DFT results

When Cl vacancy in Mg3W4Se4S4Cl6 (P-3) is calculated with the study of a defect in HSE06 (with r2SCAN+rVV10's lattice and size correction), the acceptor transition level of the defect above the valence band maximum (HSE06) is 1.54 eV, the HSE06 energy separation between the deepest anion vacancy level and the nearer band edge is 0.64 eV and the HSE06 donor ionization energy is 0.64 eV.
When the point defect Mn(Ge) in orthorhombic germanium monosulfide is calculated with the study of a defect in HSE06 (with r2SCAN+rVV10's lattice and size correction), the acceptor transition level of the defect above the valence band maximum (HSE06) is 1.55 eV and the deepest defect energy level above the VBM or below the CBM, whichever is closer (DFT-HSE06) is 0.14 eV.